Within r2SCAN+rVV10, K6TaAs4 (P63mc) is found to have a total spin magnetization with SOC of 0.96 μB per formula unit.
Within DFT-r2SCAN, orthorhombic Zr₈Co₃Au (C222) is found to have a total spin magnetization with SOC of 1.08 μB per formula unit.
tetragonal Sr₂Ni₃IrSn₄ (P4̄m2) was studied in DFT-r2SCAN, where its total spin magnetization with SOC equals 0.51 μB per formula unit.
Within r2SCAN+rVV10, monoclinic CsTl₂U₃S₈ (Cm) is found to have a total spin magnetization with SOC of 4.69 μB per formula unit.
Within DFT-r2SCAN, tetragonal Ca₅Ga₂Bi (I4/mcm) is found to have a total spin magnetization with SOC of 1.81 μB per formula unit.
triclinic Rh₃PtSn (P1̄) was studied in DFT-r2SCAN, where its total spin magnetization with SOC equals 0.53 μB per formula unit.
Within DFT-r2SCAN, tetragonal Hf₄CuGe (I422) is found to have a total spin magnetization with SOC of 0.47 μB per formula unit.
Within DFT-r2SCAN, W2Co21B6 (Fm-3m) is found to have a total spin magnetization with SOC of 24.38 μB per formula unit.
Within DFT-r2SCAN, Y5Ir2Ga (I4/mcm) is found to have a total spin magnetization with SOC of 0.43 μB per formula unit.
Within DFT-r2SCAN, Ba3BiSc2O9 (P-3m1) is found to have a total spin magnetization with SOC of 1.00 μB per formula unit.
Li4TaO5 (I4/m) was studied in DFT-r2SCAN, where its total spin magnetization with SOC equals 1.00 μB per formula unit.
Within DFT-r2SCAN, monoclinic Ca₂PtGa (P2₁/m) is found to have a total spin magnetization with SOC of 0.25 μB per formula unit.
Cs2AcU3O12 (R-3m) was studied in DFT-r2SCAN, where its total spin magnetization with SOC equals 0.00 μB per formula unit.
Within DFT-r2SCAN, trigonal Fr₃NaCd₂F₉ (P3̄m1) is found to have a total spin magnetization with SOC of 0.95 μB per formula unit.
Within DFT-r2SCAN, orthorhombic Th₃PN₆ (Cmc2₁) is found to have a total spin magnetization with SOC of 0.00 μB per formula unit.
Ni6SnSe2 (I4mm) was studied in DFT-r2SCAN, where its total spin magnetization with SOC equals 0.11 μB per formula unit.